Crystal	Symmetry	Theory	Result
TaNbTiN3	P-6m2	PET-OMat-S (machine-learned potential)	cell volume V (Z = 2) 125.2 Å³
Tl2ZnAlTe5	Imm2	r2SCAN+rVV10	cell volume (18 atoms) 577.3 Å³
BaCa₂MnPHF₄	R3m, No. 160	r2SCAN meta-GGA	volume of the unit cell (hexagonal axes) 519.0 Å³; number of atoms in the cell 30
TaNb₂W₄Mo	R-3m, No. 166	DFT (PBEsol)	unit cell volume (hexagonal axes, Z = 3) 389.6 Å³; volume per atom 16.23 Å³
Sc₄Hf₄Ni₂Al₉	P-6m2, No. 187	r2SCAN meta-GGA	conventional cell volume (19 atoms) 332.5 Å³
Si₂OS₃	P-31m, No. 162	r2SCAN+rVV10	unit-cell volume 251.9 Å³; number of atoms in the cell 12
BS (boron monosulfide)	P-3m1, No. 164	r2SCAN+rVV10	unit cell volume 55.49 Å³; number of atoms in the cell 4
Y5Ir2O12	C2/m	r2SCAN meta-GGA	conventional cell volume (Z = 2) 503.1 Å³
Sc₂Cu₂GeSiSb₂	P-4m2, No. 115	r2SCAN+SOC	unit cell volume 147.5 Å³; number of formula units Z 1
AlB₅P₆	Amm2, No. 38	rev-vdW-DF2	unit cell volume 406.9 Å³; number of atoms in the cell 24; volume per atom 16.95 Å³
Ruddlesden–Popper Sr₃Ti₂O₇	I4/mmm, No. 139	r2SCAN+rVV10	cell volume V 307.2 Å³; number of formula units Z 2
Ca₂SnS₃	P-3m1, No. 164	HSE06 hybrid DFT	unit cell volume (6 atoms) 143.3 Å³
Mn2Rh6B	Fm-3m	PET-OMat-S (machine-learned potential)	volume of the conventional unit cell (36 atoms) 478.0 Å³
Na₂PdO₃	C2/m, No. 12	SevenNet-0 (machine-learned potential)	conventional cell volume 276.2 Å³; number of atoms in the cell 24
BaZnInPb2	I4mm	r2SCAN meta-GGA	volume of the conventional unit cell 301.3 Å³; number of atoms in the cell 10; volume per atom 30.13 Å³
Y3RhGa3Sn2	P-62m	r2SCAN meta-GGA	unit cell volume (Z = 1) 196.1 Å³
Ni₂Ru₃	Immm, No. 71	HSE06 hybrid DFT	unit cell volume 122.6 Å³; number of formula units Z 2; volume per atom 12.26 Å³
LiBa₄HgTlF	P4/nmm, No. 129	r2SCAN meta-GGA	unit-cell volume (Z = 2) 606.2 Å³
AlIrO3	Pc	r2SCAN meta-GGA	unit-cell volume 780.0 Å³; number of formula units Z 16
B₂AsBi	P-4m2, No. 115	DFT (PBE)	cell volume (Z = 1) 68.75 Å³
Li₉Rh₄Cd₂In₅	Pmm2, No. 25	r2SCAN+rVV10	cell volume V (20 atoms) 327.0 Å³
MgHgNF	P3m1, No. 156	DFT (PBEsol)	unit cell volume 63.49 Å³; number of atoms in the cell 4
LiAsSe₂	Cm, No. 8	PET-OMAD-S (machine-learned potential)	unit-cell volume (8 atoms) 164.3 Å³
Cd3HgZn2Se6	P3m1	PET-OMat-S (machine-learned potential)	cell volume V (12 atoms) 334.8 Å³